Calculated properties

Hg2SnSe2Te [Imm2, #44]
functional: DFT-PBEsol
ρ: 7.977 g/cm^3
average nearest-neighbor distance ⟨dNN⟩: 2.737 angstrom
lattice constant a: 4.432 angstrom
b-axis lattice constant: 16.25 angstrom
c-axis lattice parameter: 4.657 angstrom
⟨dNN⟩ (Sn site, 4-fold coordination): 2.919 angstrom

amorphous Se73Sb27
functional: r2SCAN+rVV10
mass density: 4.95 g/cm^3

BiCoLa4Sb [Amm2, #38]
functional: DFT-PBEsol
ρ: 7.779 g/cm^3
average nearest-neighbor distance ⟨dNN⟩: 2.868 angstrom
lattice constant a: 4.796 angstrom
b-axis lattice constant: 5.116 angstrom
c-axis lattice parameter: 16.45 angstrom
average bond length from Bi to its 16 closest atoms: 3.824 angstrom

UIn2O6 [P321, #150]
functional: DFT (r2SCAN)
ρ: 7.74 g/cm^3
formation energy with respect to competing phases: 50 meV atom⁻¹
cohesion energy: 5.45 eV/atom

Ta2TiZrBa2K2O12 [R-3m, #166]
functional: DFT (r2SCAN)
ρ: 6.55 g/cm^3
formation energy with respect to competing phases: 11 meV atom⁻¹
cohesion energy: 6.52 eV/atom

amorphous ZnO–Ga2O3–GeO2 (49.1 mol% ZnO, 17 mol% Ga2O3, 33.9 mol% GeO2)
functional: r2SCAN+rVV10
remark: a learned potential made the glass
mass density: 5.11 g/cm^3

Au7Rb3 [Cmmm, #65]
functional: DFT (r2SCAN)
ρ: 9.85 g/cm^3
formation energy with respect to competing phases: -24 meV atom⁻¹
cohesion energy: 2.93 eV/atom
DOS at EF: 0.21 per eV per atom

Li2Ba3ZrP4O16 [P-3, #147]
functional: DFT (r2SCAN)
ρ: 3.99 g/cm^3
formation energy with respect to competing phases: 13 meV atom⁻¹
cohesion energy: 5.83 eV/atom

Ba2LaCrO6 [C2/m]
functional: r2SCAN+U
ρ: 6.21 g/cm^3

YSi3O [P-3m1, #164]
functional: DFT (r2SCAN)
ρ: 3.42 g/cm^3
formation energy with respect to competing phases: 21 meV atom⁻¹
cohesion energy: 5.59 eV/atom

Mg8Zn8Sn8Ge8AsN31 [P1]
functional: DFT (r2SCAN)
ρ: 5.56 g/cm^3
formation energy with respect to competing phases: 47 meV atom⁻¹
cohesion energy: 4.03 eV/atom

MoZn2SrN4 [Pc, #7]
functional: DFT (r2SCAN)
ρ: 5.45 g/cm^3
formation energy with respect to competing phases: 43 meV atom⁻¹
cohesion energy: 4.26 eV/atom

SnPbSr4Ba2O2 [Cmmm, #65]
functional: r2SCAN+rVV10
ρ: 5.65 g/cm^3
formation energy with respect to competing phases: 30 meV atom⁻¹
cohesion energy: 4.12 eV/atom
DOS at EF: 0.02 per eV per atom

Al5Ni6Zr2 [Pm-3, #200]
functional: DFT (r2SCAN)
ρ: 6.35 g/cm^3
formation energy with respect to competing phases: 34 meV atom⁻¹
cohesion energy: 5.04 eV/atom
DOS at EF: 0.46 per eV per atom

AlTi3C [Pm-3m, #221], +0.75% uniaxial strain along [110]
functional: DFT (r2SCAN)
ρ: 4.174 g/cm^3
average nearest-neighbor distance ⟨dNN⟩: 2.256 angstrom
shortest C–neighbor distance in the first coordination shell: 2.081 angstrom
longest C–X distance (X = first-shell neighbor): 2.089 angstrom
avg. transverse strain εT: -0.182 %

W4Gd2O15 [P2_1/c, #14]
functional: DFT (r2SCAN)
ρ: 6.24 g/cm^3
formation energy with respect to competing phases: 24 meV atom⁻¹
cohesion energy: 6.64 eV/atom

ZrFeRhGa [F-43m], +1.5% biaxial strain in the (001) plane
functional: DFT (r2SCAN)
ρ: 8.956 g/cm^3
average nearest-neighbor distance ⟨dNN⟩: 2.680 angstrom
shortest Zr–neighbor distance in the first coordination shell: 2.680 angstrom
longest Zr–X distance (X = first-shell neighbor): 2.680 angstrom
ε⊥ (normal to the (001) plane): -1.152 %

Ge2As2Se5 [P-3m1]
functional: DFT (r2SCAN)
ρ: 5.48 g/cm^3
formation energy with respect to competing phases: 132 meV atom⁻¹
cohesion energy: 3.01 eV/atom

amorphous Fe71Ta17B12
functional: DFT (r2SCAN)
remark: a learned potential made the glass
mass density: 9.82 g/cm^3

AlFeMn7Ta3 [P3m1, #156]
functional: DFT (r2SCAN)
ρ: 10.32 g/cm^3
formation energy with respect to competing phases: 54 meV atom⁻¹
cohesion energy: 4.64 eV/atom
DOS at EF: 0.73 per eV per atom

FeTcLa2Si2 [P-4m2, #115]
functional: DFT (r2SCAN)
ρ: 6.36 g/cm^3
formation energy with respect to competing phases: 45 meV atom⁻¹
cohesion energy: 5.23 eV/atom
DOS at EF: 0.50 per eV per atom

In3Y5 [P6_3/mcm, #193]
functional: DFT (r2SCAN)
ρ: 5.56 g/cm^3
formation energy with respect to competing phases: 21 meV atom⁻¹
cohesion energy: 4.01 eV/atom
DOS at EF: 1.19 per eV per atom

Cu2Li2O3 [Ama2, #40]
functional: DFT (r2SCAN)
ρ: 4.67 g/cm^3
formation energy with respect to competing phases: 19 meV atom⁻¹
cohesion energy: 4.09 eV/atom
DOS at EF: 0.23 per eV per atom

SnAgSc2 [Fm-3m, #225]
functional: DFT (r2SCAN)
ρ: 6.21 g/cm^3

Al2S3 [R-3c, #167]
functional: r2SCAN+rVV10
ρ: 2.92 g/cm^3
formation energy with respect to competing phases: 27 meV atom⁻¹
cohesion energy: 4.57 eV/atom
expt.: density = 2.36 g/cm³ (γ); Al2S3 (P61): cohesive energy = 4.59 eV per atom (heats of formation)

AlBiGe6O16 [Pmmn, #59]
functional: DFT (r2SCAN)
ρ: 6.58 g/cm^3
cohesion energy: 4.92 eV/atom

Sr4CuAuBi2 [P4/mmm], 1 + 1 superlattice
functional: hybrid DFT (HSE06)
ρ: 6.711 g/cm^3
average nearest-neighbor distance ⟨dNN⟩: 3.456 angstrom
lattice constant a: 5.642 angstrom
c-axis lattice parameter: 7.998 angstrom
average bond length from Au to its 8 closest atoms: 3.455 angstrom
average bond length from Cu to its 8 closest atoms: 3.461 angstrom

amorphous Se40Te35Ge15P10
functional: r2SCAN+rVV10
remark: a learned potential made the glass
mass density: 4.64 g/cm^3

amorphous Hf88Ta12 oxide
functional: r2SCAN+rVV10
remark: a learned potential made the glass
mass density: 9.312 g/cm^3
elastic modulus: 145.288 GPa
⟨CN_cation⟩: 6.414
average bond length d_avg: 2.095 angstrom
E_form: -3.631 eV/atom

Sb2B4O12C2 [C2/c, #15]
functional: r2SCAN+rVV10
ρ: 3.27 g/cm^3
formation energy with respect to competing phases: 97 meV atom⁻¹
cohesion energy: 5.91 eV/atom

Au2HfS3 [P21/m]
functional: r2SCAN+rVV10
ρ: 8.59 g/cm^3
formation energy with respect to competing phases: 41 meV atom⁻¹
cohesion energy: 4.81 eV/atom
DOS at EF: 0.07 per eV per atom

ordered Hf0.2Ti0.8O2 [P-42_1m, #113]
functional: r2SCAN+U
ρ: 5.40 g/cm^3
formation energy with respect to competing phases: 28 meV atom⁻¹